First-principles data

Calculations on LaSbTe3 (R3m) with HSE06 with spin-orbit coupling yield a Rashba spin-orbit coupling parameter at the bottom of the conduction band in HSE06 of 3.27 eV Å, a HSE06 overall share of conduction-band-edge spins along a single axis of 50 %, an offset of the smallest direct gap above the band gap from the HSE06 hybrid functional with spin-orbit interaction of 0.00 eV, a HSE06 overall share of valence-band-edge spins along a single axis of 50 % and a valence-band-edge valley splitting calculated with HSE06 of 0.000 meV.